First-principles data

* LaAg$_2$Si$_2$(001) surface (#139), terminated by a half layer of Ag over Si: r²SCAN average surface stress (f$_{xx}$ + f$_{yy}$)/2 (positive in tension) -0.2 N/m